DFT results

compound, symmetry, method, result
Li7(NH)3(NH2), Pna21, DFT (r2SCAN), per-atom electron population of the occupied N(2p) states 4.7; mean energy of the filled nitrogen 2p states measured from the valence band edge -2.06 eV; per-atom electron population of the occupied H(1s) states 0.4; mean energy of the filled hydrogen 1s states measured from the valence band edge -5.53 eV
tetragonal C2H12N6O8S2Zn, #122, r2SCAN+rVV10, per-atom electron population of the occupied Zn(3d) states 9.9; mean energy of the filled zinc 3d states measured from the valence band edge -4.29 eV; per-atom electron population of the occupied C(2p) states 1.8; mean energy of the filled carbon 2p states measured from the valence band edge -5.88 eV; per-atom electron population of the occupied O(2p) states 4.9; mean energy of the filled oxygen 2p states measured from the valence band edge -3.00 eV
HfSnS3, Pnma, r2SCAN+rVV10, per-atom electron population of the occupied Hf(5d) states 2.6; per-atom electron population of the occupied Sn(5s) states 1.8; mean energy of the filled tin 5s states measured from the valence band edge -5.11 eV; per-atom electron population of the occupied Sn(5p) states 1.7; per-atom electron population of the occupied S(3p) states 4.6; mean energy of the filled sulfur 3p states measured from the valence band edge -2.83 eV
orthorhombic yttrium rhodium copper silicide Y2Rh2CuSi3, #38, DFT (r2SCAN), per-atom electron population of the occupied Y(4d) states 2.1; centre of gravity of the occupied Y 4d states with respect to the Fermi energy -2.61 eV; per-atom electron population of the occupied Rh(4d) states 8.4; centre of gravity of the occupied Rh 4d states with respect to the Fermi energy -3.40 eV; per-atom electron population of the occupied Cu(3d) states 9.7; centre of gravity of the occupied Cu 3d states with respect to the Fermi energy -3.71 eV
monoclinic cesium uranium chloride Cs2UCl7, #15, r2SCAN+U, per-atom electron population of the occupied Cs(5p) states 6.0; mean energy of the filled cesium 5p states measured from the valence band edge -6.68 eV; per-atom electron population of the occupied U(6d) states 2.5; per-atom electron population of the occupied U(5f) states 2.6; mean energy of the filled uranium 5f states measured from the valence band edge -1.58 eV; per-atom electron population of the occupied Cl(3p) states 5.4
SrCuSbS3, Pbam, DFT (r2SCAN), per-atom electron population of the occupied Cu(3d) states 9.8; mean energy of the filled copper 3d states measured from the valence band edge -1.66 eV; per-atom electron population of the occupied Sb(5s) states 1.8; mean energy of the filled antimony 5s states measured from the valence band edge -8.94 eV; per-atom electron population of the occupied Sb(5p) states 2.5; per-atom electron population of the occupied S(3p) states 4.9
trigonal GeMoO6Ti, #163, r2SCAN+U, per-atom electron population of the occupied Mo(4d) states 3.7; mean energy of the filled molybdenum 4d states measured from the valence band edge -3.48 eV; per-atom electron population of the occupied O(2p) states 4.9; mean energy of the filled oxygen 2p states measured from the valence band edge -3.65 eV
Y2HfInN, P4/mmm, DFT (r2SCAN), per-atom electron population of the occupied Y(4d) states 2.0; centre of gravity of the occupied Y 4d states with respect to the Fermi energy -2.30 eV; per-atom electron population of the occupied Hf(5d) states 2.7; centre of gravity of the occupied Hf 5d states with respect to the Fermi energy -2.15 eV; per-atom electron population of the occupied In(5s) states 1.1; centre of gravity of the occupied In 5s states with respect to the Fermi energy -6.11 eV